Calculated properties

We ran PBEsol+DMFT on Zr2TiN3 (P-62c) and found that its electronic specific heat coefficient is 9.516 mJ/(mol K²).